Compound, Symmetry, Functional, Result
monoclinic Zr5Se3S, Cm, MACE-MPA-0 (machine-learned potential), cell volume 395.1 Å³; number of formula units Z 2
Sn5Si4Ge, R3m, DFT (PBEsol), unit cell volume (hexagonal axes) 814.4 Å³; number of formula units Z 3
cubic Ni-W-Mo-Al compound NiWMoAl, F-43m, EAM (force field), unit cell volume 247.2 Å³; number of atoms in the cell 16
hexagonal Zr4N2SbS, P-6m2, HISS, cell volume V 126.9 Å³; number of formula units Z 1
Bi7O5F11, C2, vdW-DF3-opt2, cell volume V 686.8 Å³; number of formula units Z 2
1T-titanium ditelluride, P-3m1, r²SCAN+rVV10, unit-cell volume (3 atoms) 81.96 Å³
cubic dicalcium stannide, Fm-3m, BLYP+D3, volume of the unit cell 414.4 Å³; number of atoms in the cell 12; volume per atom 34.54 Å³
tetragonal ordered NiGa0.5Al0.5, P4/mmm, DFT (LDA), volume of the conventional unit cell (4 atoms) 45.57 Å³
HgPbSe2, P-4m2, DFT (LDA), cell volume V 130.1 Å³; number of formula units Z 1; volume per atom 32.54 Å³
monoclinic Tl3InP2Bi2, C2, hybrid DFT (HSE06), cell volume (Z = 2) 525.2 Å³
tetragonal SrPbP (strontium lead phosphide), P4/nmm, DFT (r2SCAN), unit cell volume (Z = 2) 181.0 Å³
ilmenite sodium bismuthate, -, DFT (PBE), unit-cell volume (hexagonal axes) 465.8 Å³; number of atoms in the cell 30
Ru2NiAl2, I4mm, DFT (PBEsol), unit cell volume (10 atoms) 127.0 Å³
TlAlTe2, I-42d, r²SCAN+rVV10, unit-cell volume 538.6 Å³; number of atoms in the cell 16
cubic Al-Mo compound Al2Mo, Fm-3m, DFT (PBEsol), volume of the unit cell 218.9 Å³; number of atoms in the cell 12
tetragonal ZnGa2SnP4 (zinc gallium tin phosphide), P-42m, DFT (r2SCAN), unit-cell volume 171.1 Å³; number of atoms in the cell 8
SnPbS2, P-3m1, DFT (PBEsol), unit cell volume 99.93 Å³; number of atoms in the cell 4; volume per atom 24.98 Å³
tetragonal Ba-Sr-Pd compound BaSr3Pd, I4mm, DFT (r2SCAN), unit-cell volume 479.3 Å³; number of formula units Z 2
monoclinic AcVO4 (actinium vanadium oxide), P21/c, r²SCAN+rVV10, unit cell volume 353.5 Å³; number of formula units Z 4
hexagonal ordered Zr0.5Hf0.5N, P-6m2, DFT (PBE), unit cell volume (4 atoms) 47.63 Å³; volume per atom 11.91 Å³
trigonal Hf2SnO6 (hafnium tin oxide), P-3m1, MACE-MPA-0 (machine-learned potential), volume of the unit cell 98.78 Å³; number of atoms in the cell 9
orthorhombic Ti-Co-Cu compound Ti6Co5Cu, Immm, DFT (r2SCAN), unit cell volume (24 atoms) 324.6 Å³
rhombohedral Sn3Bi2Sb6 (tin bismuth antimonide), R-3m, r²SCAN+rVV10, "conventional cell volume (hexagonal axes, Z = 3) 1013 Å³"
PtPd5GeSi2, Amm2, MACE-MPA-0 (machine-learned potential), cell volume V 269.0 Å³; number of formula units Z 2
cubic CdZnGa4O8 (cadmium zinc gallium oxide), F-43m, DFT (PBEsol), unit-cell volume 614.9 Å³; number of atoms in the cell 56
tetragonal NaAgIn2Te4 (sodium silver indium telluride), I-42m, DFT (PBEsol), volume of the conventional unit cell 557.7 Å³; number of formula units Z 2; volume per atom 34.86 Å³
Mg14FeCrO16, Pmmm, r²SCAN+U, conventional cell volume 302.7 Å³; number of atoms in the cell 32
monoclinic Fr2Tl2IBr3, Pm, DFT (PBEsol), unit cell volume (8 atoms) 347.8 Å³
Co2AlPb2, P-3m1, SevenNet-l3i5 (machine-learned potential), cell volume V (Z = 1) 96.88 Å³; volume per atom 19.38 Å³
In4Al2B2Sb7As, Amm2, MACE-MPA-0 (machine-learned potential), volume of the conventional unit cell (Z = 2) 925.8 Å³; volume per atom 28.93 Å³
Hf4ZrN5, Immm, DFT (r2SCAN), conventional cell volume 232.0 Å³; number of formula units Z 2; volume per atom 11.60 Å³
monoclinic Bi2Sb4SeTe8, Cm, r²SCAN+D3(BJ), cell volume (30 atoms) 989.2 Å³